First-principles data

According to r²SCAN, Al1 Cu1 Te2 (space group P-4m2) has a formation energy of -0.4 eV per atom. At the r²SCAN level, C4 N3 Zr8 (space group R-3m) shows a formation energy of -1.4 eV per atom. According to MACE-MPA-0 (machine-learned potential), B3 Mo1 (space group R-3m) has a formation energy of -0.2 eV per atom. According to r²SCAN+U, Cs2 O12 Pu3 Th1 (space group R-3) has a formation energy of -2.8 eV per atom. According to r²SCAN+U+rVV10, TlNiInCl6 (space group P312) has a formation energy of -1.2 eV per atom. At the r²SCAN level, Ag1 Ba1 Pd1 Sr1 (space group F-43m) shows a formation energy of -0.4 eV per atom. At the r²SCAN+rVV10 level, As1 Na2 Rb1 (space group Pmmn) shows a formation energy of -0.5 eV per atom. At the r²SCAN+rVV10 level, TlYSe4 (space group I4/mcm) shows a formation energy of -1.1 eV per atom. At the r²SCAN level, double perovskite Sr2GdNbO6 shows a formation energy of -3.3 eV per atom. According to r²SCAN+rVV10, Ag5 Cl12 In2 (space group C2/m) has a formation energy of -1.0 eV per atom. At the PET-OMat-S (machine-learned potential) level, Ca1 Ga2 N4 Si1 (space group I-42m) shows a formation energy of -0.8 eV per atom. According to r²SCAN, Mg4CuIn3 (space group P4/mmm) has a formation energy of -0.1 eV per atom. At the r²SCAN+rVV10 level, C12H12Cl2CuN4O10 (space group P-1) shows a formation energy of -0.2 eV per atom. According to PET-MAD-S 1.6 (machine-learned potential), Mg2Zn3Se4Te (space group R3m) has a formation energy of -1.0 eV per atom. According to r²SCAN, ZnSO4·7H2O (space group P2_12_12_1) has a formation energy of -1.2 eV per atom. Experimentally, it has a formation enthalpy of -3077.8 kJ/mol for ZnSO4(H2O)7 (298 K). At the r²SCAN+rVV10 level, C10H9BrCuNS (space group P-1) shows a formation energy of 0.0 eV per atom. According to r²SCAN+rVV10, Ga2 Si1 Te5 (space group P4_3) has a formation energy of -0.3 eV per atom. According to GGA-PBEsol, Fe12 Ga3 Ge1 (space group Imm2) has a formation energy of -0.1 eV per atom. At the r²SCAN level, Ba7Sb3N2 (space group I4/mmm) shows a formation energy of -1.1 eV per atom. According to MACE-MPA-0 (machine-learned potential), As4 Ge1 V1 Zn2 (space group I-42m) (remark: not the ground state) has a formation energy of -0.1 eV per atom. According to PET-OMat (a learned potential that was trained on PBE), at its own relaxed structure and not DFT's, monoclinic CuF2 (space group P21/c) has a formation energy of -1.5 eV per atom. Experimentally, CuF2 (P21/c) has a formation enthalpy of -542.7 kJ/mol (298 K). According to r²SCAN, Pd3S4 (space group Fd-3m) has a formation energy of -0.3 eV per atom. At the r²SCAN+U level, Bi1 Co1 O6 Se1 (space group P-31c) shows a formation energy of -1.1 eV per atom. At the r²SCAN level, NaCl-type YSb shows a formation energy of -1.4 eV per atom. In experiments on it, the formation enthalpy is -53 kcal/mol (NaCl type). According to r²SCAN, Ni1 Rh1 Sn2 Sr1 (space group P4/nmm) has a formation energy of -0.6 eV per atom. At the r²SCAN level, C1 Ca1 V1 (space group C2/m) shows a formation energy of -0.1 eV per atom. At the r²SCAN level, ZrTaOs (space group P4/nmm) shows a formation energy of -0.4 eV per atom. At the r²SCAN+rVV10 level, C15H10BrClO3S (space group P-1) shows a formation energy of -0.1 eV per atom. At the r²SCAN+rVV10 level, Ge4 Se1 Te3 (space group P2/c) shows a formation energy of -0.1 eV per atom. At the r²SCAN level, Ir1 Pt1 Sr1 (space group Imma) shows a formation energy of -0.6 eV per atom. At the r²SCAN+rVV10 level, KNa2TlCl6 (space group R3) shows a formation energy of -1.7 eV per atom. According to r²SCAN, Ni13 Pt2 (space group P-1) has a formation energy of 0.0 eV per atom.